Calculated properties

| formula | space group | method | result |
|---|---|---|---|
| GeSi2 | P3m1 | DFT (r2SCAN) | unit cell volume (6 atoms) 125.5 Å³ |
| CsLi2Bi | R-3m | r2SCAN+rVV10 | unit cell volume (hexagonal axes) 793.9 Å³; number of formula units Z 6; volume per atom 33.08 Å³ |
| LiBaP | P-6m2 | MS2 | conventional cell volume 75.54 Å³; number of formula units Z 1 |
| MgRu2Al3 | P4/mmm | DFT-PBEsol | volume of the unit cell (6 atoms) 87.95 Å³ |
| Ga2AlAsSb2 | Imm2 | DFT-PBE | cell volume 334.0 Å³; number of atoms in the cell 12 |
| Tl2Cu3O4 | I4/mmm | DFT (r2SCAN) | unit-cell volume 307.1 Å³; number of atoms in the cell 18 |
| Pd5PbGa | R3m | DFT-PBE | unit cell volume (hexagonal axes) 352.8 Å³; number of formula units Z 3 |
| Sc3MgPtP5 | P3m1 | r2SCAN+rVV10 | unit cell volume 1462 Å³; number of atoms in the cell 80 |